Calculations on In4AlAs3Sb2 (space group Cm) with PET-OMat-S (machine-learned potential) yield a unit-cell volume of 616.1 Å³ and a number of formula units Z of 2.
Calculations on LiNbO3-type ZnTiO3 (space group R3c) with r²SCAN+rVV10 yield a unit-cell volume (hexagonal axes, Z = 6) of 305.1 Å³.
With DFT-r2SCAN, we obtain for scheelite SrWO4 (space group I41/a) a unit-cell volume of 352.1 Å³, a number of atoms in the cell of 24 and a volume per atom of 14.67 Å³.
Calculations on MgTiO3 (space group Cm) with DFT-PBEsol yield a unit-cell volume (Z = 4) of 195.9 Å³.
Calculations on β-Si3N4 with PET-MAD-S 1.6 (machine-learned potential) yield a unit-cell volume (Z = 2) of 145.5 Å³.
Calculations on Ti3Pt (space group P63/mmc) with DFT-PBEsol yield a unit-cell volume (Z = 2) of 126.0 Å³.
With PET-OMat-S+D3(BJ) (machine-learned potential), we obtain for SrHgAsI (space group R-3m) a unit-cell volume (hexagonal axes) of 775.5 Å³, a number of atoms in the cell of 24 and a volume per atom of 32.31 Å³.
Calculations on CaCu3SnTc3O12 (space group Pmmn) with r²SCAN+U yield a unit-cell volume (80 atoms) of 857.6 Å³.